Calculated properties

* tetragonal BaMn2Sn2 [I4/mmm]: r2SCAN meta-GGA conventional cell volume 266.5 Å³, number of atoms in the cell 10